{"compound": "LaCoPtAs2", "space_group": "I-4m2", "method": "DFT-PBEsol", "conventional cell volume (10 atoms) [Å³]": 182.8}
{"compound": "Ca3YRh8", "space_group": "No. 160", "method": "DFT-r2SCAN", "volume of the conventional unit cell (hexagonal axes) [Å³]": 632.5, "number of atoms in the cell": 36, "volume per atom [Å³]": 17.57}
{"compound": "Zr3Nb2", "space_group": "No. 166", "method": "DFT-r2SCAN", "volume of the unit cell (hexagonal axes) [Å³]": 315.5, "number of formula units Z": 3}
{"compound": "HfZrSi2O8", "space_group": "No. 119", "method": "DFT-PBE", "unit cell volume (24 atoms) [Å³]": 265.8}
{"compound": "rock-salt CaSe", "space_group": "Fm-3m", "method": "revPBE+D3(BJ)", "unit cell volume (8 atoms) [Å³]": 202.1}
{"compound": "Li4Ag2ZnGe", "space_group": "No. 160", "method": "DFT-PBEsol", "unit cell volume (hexagonal axes) [Å³]": 354.7, "number of atoms in the cell": 24, "volume per atom [Å³]": 14.78}
{"compound": "SnSSe", "space_group": "No. 15", "method": "HSE06+D3", "unit-cell volume (24 atoms) [Å³]": 602.9}
{"compound": "TaNb2C3", "space_group": "No. 12", "method": "DFT-r2SCAN", "conventional cell volume (24 atoms) [Å³]": 269.0, "volume per atom [Å³]": 11.21}
{"compound": "t-LaNbO4", "method": "DFT-r2SCAN", "cell volume (Z = 4) [Å³]": 339.8, "volume per atom [Å³]": 14.16}
{"compound": "Tm2O2S", "space_group": "No. 164", "method": "DFT-HSE06", "unit cell volume [Å³]": 77.55, "number of formula units Z": 1}
{"compound": "Ti2GaSi", "space_group": "No. 26", "method": "DFT-r2SCAN", "cell volume (8 atoms) [Å³]": 124.4}
{"compound": "Sr4PbS5", "space_group": "No. 87", "method": "PET-OMat-S (machine-learned potential)", "volume of the unit cell (20 atoms) [Å³]": 554.6}
{"compound": "ReAl2", "space_group": "No. 70", "method": "DFT-r2SCAN", "conventional cell volume (24 atoms) [Å³]": 344.2, "volume per atom [Å³]": 14.34}
{"compound": "K4Mg3H10", "space_group": "No. 139", "method": "r2SCAN+rVV10", "unit cell volume (Z = 2) [Å³]": 465.5}
{"compound": "BaSrPt", "space_group": "No. 160", "method": "DFT-r2SCAN", "volume of the unit cell (hexagonal axes, 9 atoms) [Å³]": 380.8, "volume per atom [Å³]": 42.31}
{"compound": "Li2CdIn", "space_group": "No. 216", "method": "PET-OMAD-S (machine-learned potential)", "conventional cell volume (Z = 4) [Å³]": 294.4}
{"compound": "Hf2CoPd3Si4", "space_group": "C222", "method": "DFT-PBE", "unit-cell volume (20 atoms) [Å³]": 305.2}
{"compound": "Zn6Se4TeS", "space_group": "C222", "method": "DFT-PBEsol", "unit cell volume [Å³]": 545.0, "number of atoms in the cell": 24, "volume per atom [Å³]": 22.71}
{"compound": "CuAu-type NbIr", "method": "DFT-PBEsol", "unit cell volume (Z = 1) [Å³]": 31.07}
{"compound": "ThAg2Cd", "space_group": "Fm-3m", "method": "DFT-r2SCAN", "volume of the unit cell [Å³]": 360.6, "number of atoms in the cell": 16}
{"compound": "ScCl3", "space_group": "No. 194", "method": "r2SCAN+D4", "cell volume (8 atoms) [Å³]": 240.8}
{"compound": "ScLu2AlO6", "space_group": "No. 146", "method": "SevenNet-l3i5 (machine-learned potential)", "unit cell volume (hexagonal axes, Z = 3) [Å³]": 355.7, "volume per atom [Å³]": 11.86}
{"compound": "V2Pb", "space_group": "No. 139", "method": "DFT-r2SCAN", "unit cell volume (Z = 2) [Å³]": 99.33, "volume per atom [Å³]": 16.56}
{"compound": "Hf4Nb3C6", "space_group": "R-3m", "method": "SOGGA11", "unit cell volume (hexagonal axes, 39 atoms) [Å³]": 546.3, "volume per atom [Å³]": 14.01}